We ran r²SCAN+rVV10 on Ba2PdSn (space group R3m) and found that its heat of formation is -0.65 eV atom⁻¹.
When Ga2Te2S (space group Cc, no. 9) is calculated with r²SCAN+rVV10, the heat of formation is -0.48 eV atom⁻¹.